{"compound": "Cm(H2PO2)3·H2O", "space_group": "No. 2", "method": "r2SCAN+rVV10", "energy above hull [meV/atom]": 49, "cohesive energy [eV/atom]": 4.30, "density [g/cm³]": 3.67, "net moment [μB per formula unit]": 7, "formation energy with spin-orbit coupling [eV/atom]": -1.487}
{"compound": "Cu4Pd3Ni", "space_group": "No. 229", "method": "r2SCAN", "density [g/cm³]": 10.25, "energy above competing phases [meV/atom]": 71, "cohesive energy [eV/atom]": 4.10, "states at Fermi level [per eV per atom]": 0.46}